{"formula": "BiSb3Te6", "sg": "R3m", "case": "temperature: 900, bands: hse06", "xc": "Boltzmann transport with scattering in proportion to the density of states (r²SCAN's bands fitted to HSE06's, with spin-orbit coupling)", "Seebeck coefficient without doping at 900 K, with scattering in proportion to the density of states [μV/K]": -78}